Computed values

Ca<sub>2</sub>PdAu<sub>3</sub>Ga<sub>4</sub> (P-4m2) was studied in DFT-r2SCAN, where its elastic stiffness constant C<sub>11</sub> equals 108 GPa, its elastic stiffness constant C<sub>12</sub> equals 63.4 GPa, its elastic stiffness constant C<sub>13</sub> equals 81.6 GPa, its elastic stiffness constant C<sub>33</sub> equals 133 GPa, its elastic stiffness constant C<sub>44</sub> equals 31.0 GPa and its elastic stiffness constant C<sub>66</sub> equals 21.6 GPa.
Sr<sub>3</sub>Mo<sub>2</sub>N<sub>6</sub> (Imm2) was studied in DFT-r2SCAN, where its elastic stiffness constant C<sub>44</sub> equals 57.4 GPa, its elastic stiffness constant C<sub>55</sub> equals 68.8 GPa and its elastic stiffness constant C<sub>66</sub> equals 25.1 GPa.
CaCo<sub>2</sub>Ga<sub>2</sub>B (P4/mmm) was studied in DFT-r2SCAN, where its elastic stiffness constant C<sub>11</sub> equals 280 GPa, its elastic stiffness constant C<sub>12</sub> equals 33.4 GPa, its elastic stiffness constant C<sub>13</sub> equals 58.7 GPa, its elastic stiffness constant C<sub>33</sub> equals 191 GPa, its elastic stiffness constant C<sub>44</sub> equals 75.8 GPa and its elastic stiffness constant C<sub>66</sub> equals 52.6 GPa.
La<sub>11</sub>Y<sub>5</sub>O<sub>24</sub> (C2) was studied in DFT-r2SCAN, where its elastic stiffness constant C<sub>44</sub> equals 55.1 GPa, its elastic stiffness constant C<sub>55</sub> equals 39.9 GPa, its elastic stiffness constant C<sub>66</sub> equals 50.2 GPa, its elastic stiffness constant C<sub>15</sub> equals 0.5 GPa, its elastic stiffness constant C<sub>25</sub> equals 0.2 GPa and its elastic stiffness constant C<sub>35</sub> equals 0.5 GPa.
Within DFT-r2SCAN, AgGa(SeO<sub>4</sub>)<sub>2</sub> (C2/m) is found to have an elastic stiffness constant C<sub>46</sub> of 7.9 GPa.
Sr<sub>2</sub>AgAu<sub>4</sub>Al<sub>3</sub> (P-4m2) was studied in DFT-r2SCAN, where its elastic stiffness constant C<sub>11</sub> equals 102 GPa, its elastic stiffness constant C<sub>12</sub> equals 51.4 GPa, its elastic stiffness constant C<sub>13</sub> equals 76.7 GPa, its elastic stiffness constant C<sub>33</sub> equals 100 GPa, its elastic stiffness constant C<sub>44</sub> equals 20.4 GPa and its elastic stiffness constant C<sub>66</sub> equals 17.2 GPa.
BaMg<sub>6</sub>Zn<sub>2</sub> (P4/mmm) was studied in DFT-r2SCAN, where its elastic stiffness constant C<sub>11</sub> equals 61.0 GPa, its elastic stiffness constant C<sub>12</sub> equals 20.5 GPa, its elastic stiffness constant C<sub>13</sub> equals 33.3 GPa, its elastic stiffness constant C<sub>33</sub> equals 39.6 GPa, its elastic stiffness constant C<sub>44</sub> equals 37.3 GPa and its elastic stiffness constant C<sub>66</sub> equals 22.4 GPa.
C<sub>8</sub>H<sub>4</sub>O<sub>8</sub>Pb<sub>2</sub> (P-1) was studied in r2SCAN+rVV10, where its elastic stiffness constant C<sub>11</sub> equals 66.6 GPa, its elastic stiffness constant C<sub>12</sub> equals 34.3 GPa, its elastic stiffness constant C<sub>13</sub> equals 26.4 GPa, its elastic stiffness constant C<sub>22</sub> equals 85.2 GPa, its elastic stiffness constant C<sub>23</sub> equals 31.9 GPa and its elastic stiffness constant C<sub>33</sub> equals 58.7 GPa.
SrCo<sub>3</sub>O(PO<sub>4</sub>)<sub>3</sub> (P2<sub>1</sub>/m) was studied in r2SCAN+U, where its elastic stiffness constant C<sub>11</sub> equals 109 GPa, its elastic stiffness constant C<sub>12</sub> equals 60.3 GPa, its elastic stiffness constant C<sub>13</sub> equals 66.1 GPa, its elastic stiffness constant C<sub>22</sub> equals 222 GPa, its elastic stiffness constant C<sub>23</sub> equals 83.0 GPa and its elastic stiffness constant C<sub>33</sub> equals 177 GPa.
Within DFT-r2SCAN, Ba2PdSn2 (C2/m) is found to have an elastic stiffness constant C<sub>11</sub> of 51.3 GPa, an elastic stiffness constant C<sub>12</sub> of 30.7 GPa, an elastic stiffness constant C<sub>13</sub> of 16.8 GPa, an elastic stiffness constant C<sub>22</sub> of 57.4 GPa, an elastic stiffness constant C<sub>23</sub> of 24.4 GPa and an elastic stiffness constant C<sub>33</sub> of 81.7 GPa.
HoRh (Pm-3m) was studied in DFT-r2SCAN, where its elastic stiffness constant C<sub>11</sub> equals 175 GPa, its elastic stiffness constant C<sub>12</sub> equals 99.2 GPa and its elastic stiffness constant C<sub>44</sub> equals 39.4 GPa.
Y<sub>2</sub>InTe<sub>4</sub> (Fd-3m) was studied in r2SCAN+rVV10, where its elastic stiffness constant C<sub>11</sub> equals 47.9 GPa, its elastic stiffness constant C<sub>12</sub> equals 33.2 GPa and its elastic stiffness constant C<sub>44</sub> equals 12.4 GPa.
Within DFT-r2SCAN, NiGa<sub>4</sub> (Im-3m) is found to have an elastic stiffness constant C<sub>11</sub> of 145 GPa, an elastic stiffness constant C<sub>12</sub> of 63.6 GPa and an elastic stiffness constant C<sub>44</sub> of 42.8 GPa.
Within DFT-r2SCAN, Ti<sub>2</sub>V (Cmmm) is found to have an elastic stiffness constant C<sub>11</sub> of 161 GPa, an elastic stiffness constant C<sub>12</sub> of 79.5 GPa, an elastic stiffness constant C<sub>13</sub> of 70.1 GPa, an elastic stiffness constant C<sub>22</sub> of 156 GPa, an elastic stiffness constant C<sub>23</sub> of 97.0 GPa and an elastic stiffness constant C<sub>33</sub> of 149 GPa.
Within r2SCAN+rVV10, Sc<sub>4</sub>AsTe<sub>4</sub> (C2/m) is found to have an elastic stiffness constant C<sub>11</sub> of 97.9 GPa, an elastic stiffness constant C<sub>12</sub> of 37.3 GPa, an elastic stiffness constant C<sub>13</sub> of 26.3 GPa, an elastic stiffness constant C<sub>22</sub> of 111 GPa, an elastic stiffness constant C<sub>23</sub> of 21.7 GPa and an elastic stiffness constant C<sub>33</sub> of 119 GPa.
FeCu<sub>4</sub>Zn<sub>5</sub> (P4/mmm) was studied in DFT-r2SCAN, where its elastic stiffness constant C<sub>11</sub> equals 206 GPa, its elastic stiffness constant C<sub>12</sub> equals 71.8 GPa, its elastic stiffness constant C<sub>13</sub> equals 125 GPa, its elastic stiffness constant C<sub>33</sub> equals 154 GPa, its elastic stiffness constant C<sub>44</sub> equals 93.8 GPa and its elastic stiffness constant C<sub>66</sub> equals 36.0 GPa.
Within DFT-r2SCAN, Ti<sub>4</sub>V<sub>3</sub>Mn<sub>5</sub> (Amm2) is found to have an elastic stiffness constant C<sub>44</sub> of 81.2 GPa, an elastic stiffness constant C<sub>55</sub> of 55.3 GPa and an elastic stiffness constant C<sub>66</sub> of 59.2 GPa.
C<sub>10</sub>H<sub>16</sub>Cu<sub>3</sub>N<sub>10</sub>Zn (P-1) was studied in r2SCAN+rVV10, where its elastic stiffness constant C<sub>45</sub> equals 0.1 GPa, its elastic stiffness constant C<sub>46</sub> equals 0.5 GPa and its elastic stiffness constant C<sub>56</sub> equals 1.8 GPa.
Y<sub>2</sub>O<sub>2</sub>(CN<sub>2</sub>) (P-3m1) was studied in DFT-r2SCAN, where its elastic stiffness constant C<sub>11</sub> equals 192 GPa, its elastic stiffness constant C<sub>12</sub> equals 93.3 GPa, its elastic stiffness constant C<sub>13</sub> equals 88.7 GPa, its elastic stiffness constant C<sub>33</sub> equals 246 GPa, its elastic stiffness constant C<sub>44</sub> equals 9.6 GPa and its elastic stiffness constant C<sub>14</sub> equals -3.4 GPa.
Within DFT-r2SCAN, Ba<sub>2</sub>SrZr<sub>2</sub>O<sub>7</sub> (I4/mmm) is found to have an elastic stiffness constant C<sub>11</sub> of 268 GPa, an elastic stiffness constant C<sub>12</sub> of 66.4 GPa, an elastic stiffness constant C<sub>13</sub> of 71.1 GPa, an elastic stiffness constant C<sub>33</sub> of 227 GPa, an elastic stiffness constant C<sub>44</sub> of 53.4 GPa and an elastic stiffness constant C<sub>66</sub> of 70.7 GPa.
La<sub>8</sub>FeNi<sub>2</sub> (C2/m) was studied in DFT-r2SCAN, where its elastic stiffness constant C<sub>44</sub> equals 7.0 GPa, its elastic stiffness constant C<sub>55</sub> equals 10.6 GPa, its elastic stiffness constant C<sub>66</sub> equals 9.9 GPa, its elastic stiffness constant C<sub>15</sub> equals -5.1 GPa, its elastic stiffness constant C<sub>25</sub> equals -0.9 GPa and its elastic stiffness constant C<sub>35</sub> equals 3.4 GPa.
Pt5AgZn4 (P4/mmm) was studied in DFT-r2SCAN, where its elastic stiffness constant C<sub>11</sub> equals 307 GPa, its elastic stiffness constant C<sub>12</sub> equals 107 GPa, its elastic stiffness constant C<sub>13</sub> equals 167 GPa, its elastic stiffness constant C<sub>33</sub> equals 218 GPa, its elastic stiffness constant C<sub>44</sub> equals 80.2 GPa and its elastic stiffness constant C<sub>66</sub> equals 53.6 GPa.
RbLi6SbO6 (R-3m) was studied in DFT-r2SCAN, where its elastic stiffness constant C<sub>11</sub> equals 177 GPa, its elastic stiffness constant C<sub>12</sub> equals 66.7 GPa, its elastic stiffness constant C<sub>13</sub> equals 43.3 GPa, its elastic stiffness constant C<sub>33</sub> equals 218 GPa, its elastic stiffness constant C<sub>44</sub> equals 64.9 GPa and its elastic stiffness constant C<sub>14</sub> equals 14.9 GPa.
Within DFT-r2SCAN, MgPt<sub>2</sub> (I4<sub>1</sub>/amd) is found to have an elastic stiffness constant C<sub>11</sub> of 249 GPa, an elastic stiffness constant C<sub>12</sub> of 148 GPa, an elastic stiffness constant C<sub>13</sub> of 143 GPa, an elastic stiffness constant C<sub>33</sub> of 251 GPa, an elastic stiffness constant C<sub>44</sub> of 89.8 GPa and an elastic stiffness constant C<sub>66</sub> of 105 GPa.